First-principles data

β-Ti₃Au (Pm3̄n) | LAK | net magnetic moment: 0.00 μB per atom
Cs3GeTeS3 (C2/m) | r2SCAN meta-GGA | net magnetic moment: 0.00 μB per atom
Mo4Co2C (Fd-3m) | r2SCAN meta-GGA | net magnetic moment: 0.27 μB per atom
Sc₁₂RuIn₃ (P4/mmm) | r2SCAN meta-GGA | net magnetic moment: 0.34 μB per atom
Co8GeS8 (Fm-3m) | r2SCAN meta-GGA | net magnetic moment: 0.00 μB per atom
Eu₂Ag₁₁Cu (Pmc2₁) | PBE+U | net magnetic moment: 0.00 μB per atom
aluminum tantalate (C2/m) | r2SCAN meta-GGA | net magnetic moment: 0.00 μB per atom
K₂NiPbO₄ (P2/m), ferromagnetically ordered | AM05+U | net magnetic moment: 0.25 μB per atom
Cs₂NbAtBr₅ (Fmm2) | r²SCAN+rVV10 | net magnetic moment: 0.00 μB per atom
Co₃PdMn₄ (Im3̄m), cell parameters taken from Co₃NiMn₄ | HSE06 hybrid DFT | net magnetic moment: 2.56 μB per atom
MnCo2Sn3 (Cmmm) | r2SCAN meta-GGA | net magnetic moment: 0.00 μB per atom
HfCoGa₂ (I4mm) | r2SCAN meta-GGA | net magnetic moment: 0.00 μB per atom
Sc4Te5 (I4/m) | r²SCAN+rVV10 | net magnetic moment: 0.00 μB per atom
Hf2RuTiO8 (Cmmm) | HSE06 hybrid DFT | net magnetic moment: 0.17 μB per atom
manganese hexafluorozirconate (R3̄) | HSE06 hybrid DFT | net magnetic moment: 0.62 μB per atom
AgCuVO₄ (Pnma) | r²SCAN+U | net magnetic moment: 0.00 μB per atom